compound & symmetry & method & remark & result \\
\hline
Cd2Mg6KRbP6 & Fmm2, #42 & r2SCAN & - & cell volume (64 atoms) 1550 Å³ \\
BiHf & P6_3/mmc, #194 & PBEsol & - & cell volume (Z = 4) 203.8 Å³; volume per atom 25.48 Å³ \\
Pb6Ra3Te2Se7 & P-31m, #162 & r2SCAN+rVV10 & - & cell volume 602.5 Å³; number of atoms in the cell 18 \\
Cd5ZnMgTe7 & Cm, #8 & vdW-DF2 & - & cell volume 1040 Å³; number of atoms in the cell 28; volume per atom 37.13 Å³ \\
As4Te4 & P2_1/c, #14 & r2SCAN & - & cell volume 1044 Å³; number of atoms in the cell 32; volume per atom 32.61 Å³ \\
TlV3O12Se2 & P6_3, #173 & r2SCAN+rVV10 & - & cell volume 487.1 Å³; number of formula units Z 2; volume per atom 13.53 Å³ \\
Hf3TiO8 & P-4m2 & PET-OMat-S (machine-learned potential) & - & cell volume 131.9 Å³; number of formula units Z 1 \\
CdMnO3 & I4/mcm & PBEsol & not the ground state & cell volume 203.3 Å³; number of atoms in the cell 20 \\
RhAl15Cu8O32 & C2/m, #12 & r2SCAN+U & - & cell volume 1056 Å³; number of atoms in the cell 112 \\
Na5K2O2Cl3 & I4/mmm, #139 & r2SCAN & - & cell volume (24 atoms) 502.1 Å³ \\
MoTiS4 & P-6m2, #187 & r2SCAN+D3(BJ) & - & cell volume (6 atoms) 110.6 Å³ \\
CrK2S2 & Ibam, #72 & PBE & - & cell volume 534.6 Å³; number of formula units Z 4 \\
Al8Fe4Ca & Fmm2, #42 & PBE & - & cell volume 766.5 Å³; number of atoms in the cell 52 \\
Ni3Al & I4/mmm & OFR2 & - & cell volume (Z = 2) 87.50 Å³; volume per atom 10.94 Å³ \\
Ga6PSb3As2 & C2 & HSE06 & - & cell volume (Z = 2) 608.7 Å³; volume per atom 25.36 Å³ \\
Sn3Pb5 & P4/mmm, #123 & rev-vdW-DF2 & - & cell volume 257.2 Å³; number of atoms in the cell 8 \\